[r2SCAN] BeCd2Te3(100) (Cmc21, No. 36): surface energy γ = 0.27 J/m2
[r²SCAN+rVV10] BaTe2(101) (I4/mcm, No. 140), top layer Te, then Ba: surface energy γ = 0.53 J/m2
[r²SCAN+rVV10 with HSE06 band edges] InAlAs2 (R3m), interstitial Al, in the growth that favours it most (remark: further charges may be stable): defect formation energy E^f for a mid-gap Fermi level = 3.08 eV
[r2SCAN] AsCuSr (P63/mmc, No. 194): volume = 22.3 Å3/atom
[r2SCAN] Ba7Ge3N2 (Cmmm, No. 65): L* value = 71, color coordinate a* = 0.00, colour coordinate b* = -1, CIE 1976 a,b chroma = 1
[r2SCAN] MgCa (Pm-3m): density of states within about 0.2 eV of the Fermi energy = 0.834 states/eV per atom, isotropic shear modulus μ (Hill approximation) = 16.43 GPa, Hill-averaged Young's modulus = 40.83 GPa, stiffness matrix element C11 = 36.06 GPa, stiffness matrix element C12 = 21.58 GPa, stiffness matrix element C44 = 28.18 GPa
[PBEsol] Ga4N2PAs (Pmm2): lowest q = 0 optical phonon frequency ν_opt (minus sign if imaginary) = 82.79 cm-1
[r2SCAN] Fe4RhTi (F-43m, No. 216): bare Drude plasma energy = 3.16 eV, energy of the lowest plasmon mode = 9.43 eV, localized surface plasmon resonance quality factor −ε1/ε2 at 633 nm = 0.27, solar absorptance of an opaque sample = 38 %, visible light transmittance of a 10 nm film = 19 %, avg. Im ε_inter for λ from 800 to 2500 nm = 52
[r2SCAN] GaIr2O6(110) (P42/mnm, No. 136): surface energy γ = 1.59 J/m2
[r2SCAN] Cu3Sn (Cmcm, No. 63) (remark: without LO-TO splitting): highest optical phonon frequency at Γ = 219 cm-1
[r2SCAN] AsC2Zr4 (Cmcm, No. 63): density of states at the Fermi energy = 0.29 per eV per atom
[Boltzmann equation in PET-MAD, on a structure that the potential relaxed and DFT didn't] AgCu2NaO4 (C2/m, No. 12), temperature: 300: average κL at 300 K (MLIP, BTE) = 10.40 W/(m·K), κL along the highest-κL direction (BTE, MLIP, 300 K) = 25.81 W/(m·K), lattice thermal conductivity along the least conductive direction at 300 K (BTE, machine-learned potential) = 2.53 W/(m·K), ratio of maximum to minimum directional lattice thermal conductivity at 300 K from the Boltzmann transport equation with a machine learning interatomic potential = 10.19, average isotopically pure lattice thermal conductivity at 300 K (BTE, machine-learning potential) = 10.48 W/(m·K), avg. phonon linewidth/frequency (300 K, BTE, ML potential) = 2.20 %
[r²SCAN+rVV10] C20H14Br4N6O6 (P-1, No. 2): ΔE(VB1–VB2) = 0.24 eV
[r2SCAN] FeIr2Ni (I4/mmm, No. 139): mean Bader charge on iron atoms = 0.81 e, mean Bader charge on nickel atoms = 0.27 e, mean Bader charge on iridium atoms = -0.54 e
[HSE06] weberite Ca2O7Sb2, lanthanum incorporated on the calcium sublattice, Wyckoff position 4c at (0.25, 0.25, 0.25): (+/0) level relative to the valence band maximum = 3.76 eV, (+/0) level's depth below the conduction band minimum = 0.02 eV
[r²SCAN+rVV10] S5Ta2 (Pm, No. 6): net magnetization = 0.00 μB/atom